## GeSi₆Sn [P-42m, no. 111]
GFN1-xTB (tight binding) results
minimum optical phonon frequency ω_min at the Γ point (imaginary modes negative): 61.79 1/cm